* distorted rutile MoO₂, (010)-oriented surface, top layer O, then O and 2 Mo: r²SCAN half the trace of the surface stress tensor (tensile positive) -0.1 N/m
* La₂PtAu (P4/mmm): HISS lowest Γ-point phonon frequency excluding acoustic modes (imaginary reported as negative) 49.32 cm-1
* LaNb₂Si₂C (P4/mmm): OFR2 (remark: doubtful: it includes the strain energy of another functional's geometry) enthalpy of formation -0.68 eV/atom
* C₁₀H₁₀O₂ (P1̄): r2SCAN+rVV10 shear modulus 7.3 GPa, Young's modulus 18.8 GPa, negative ratio of transverse to axial strain 0.30, volumetric mass density 1.37 g/cm3, bulk modulus B 13.2 GPa, universal anisotropy index A^U 3.4
* TmAgS₂ (I4₁md): r²SCAN (remark: has imaginary modes) phonon ω_min (imaginary modes negative) -65 cm-1, maximum phonon frequency 344 cm-1, highest zone-centre LO frequency 324 cm-1
* TeSe₅ (C2): r2SCAN and r2SCAN+rVV10 total (electronic + ionic) dielectric constant 15.2
* YMnC₂ (P6₃/mmc): r²SCAN unscreened plasma frequency 3.13 eV, v_F,rms 4.36 ×10⁵ m/s, product of resistivity and mean free path 22.8 ×10⁻¹⁶ Ω m², smallest intraband plasma frequency 2.36 eV, largest principal plasma frequency 3.46 eV, ρλ along the most favorable axis 18.2 ×10⁻¹⁶ Ω m²
* Cu₃SnS₄ (P4̄3m): r²SCAN bulk elastic modulus 81 GPa